Simulation summary

Crystal  Space group  Case  Method  Remark  Result  experiment
rhombohedral BiFeO3  -  -  r2SCAN+U, with HSE06's ε∞  -  static relative permittivity 42.3  static permittivity 100 (approximate value, epsilon33)
CaLa4Bi5  Immm, No. 71  -  r2SCAN+rVV10  -  5d orbital population per La atom (occupied states) 2.0; 4f orbital population per La atom (occupied states) 0.1; occupied La 4f band center relative to the Fermi level -0.70 eV; 6s orbital population per Bi atom (occupied states) 1.7; occupied Bi 6s band center relative to the Fermi level -9.77 eV; 6p orbital population per Bi atom (occupied states) 3.9  -
CaZn5S4Se2  P3m1  -  DFT-r2SCAN  -  V/N 22.1 Å^3/atom  -
cubic CaS(100) grown on cubic SrO(100)  -  -  r2SCAN+rVV10 with HSE06 band edges  -  valence band lineup (CaS measured from SrO) 0.380 eV; conduction band lineup (CaS measured from SrO) -0.999 eV  -
VW  Pm-3m  -  DFT-r2SCAN  -  shear modulus 60 GPa; Young's modulus (Y) 168 GPa  -
double perovskite Sr2YNbO6  -  negative charge carriers (e⁻)  r2SCAN+SOC  -  Seebeck coefficient α for a doping density of 1e+18/cm³ at room temperature -525 μV/K; Seebeck coefficient α for a doping density of 1e+19/cm³ at room temperature -333 μV/K; Seebeck coefficient α for a doping density of 1e+20/cm³ at room temperature -191 μV/K; Seebeck coefficient α for a doping density of 1e+21/cm³ at room temperature -101 μV/K  -
Ni2As2O7  P1  -  r2SCAN+U shifted to the HSE06 gap  -  long-wavelength limit of the optical refractive index n_∞ 1.87; optical dielectric constant 3.49; optical constant n at 589 nm 1.90; optical birefringence (λ → ∞) 0.031; birefringence (λ = 589 nm) 0.032; V-number 38  -
UIrGe  Pnma, No. 62  (210) surface plane  PET-MAD, on structures that it relaxed and DFT didn't  on (210), with the saddle 0.21 eV below the gas  activation energy for dissociative chemisorption of H2(g) (ML potential energies and geometries) 0.00 eV  -